First-principles data

Crystal & Symmetry & System & Method & Seebeck coefficient at 600 K and an electron concentration of 10²¹ cm⁻³ with a scattering rate proportional to the density of states [μV K⁻¹] & p-type Seebeck coefficient S (p = 10²¹ cm⁻³, T = 600 K, τ⁻¹ ∝ DOS) [μV K⁻¹] \\
\hline
delafossite copper aluminum oxide & R$\bar{3}$m & temperature: 600, doping: 21 & scattering in proportion to the density of states in r2SCAN with spin-orbit coupling & -14 & 322 \\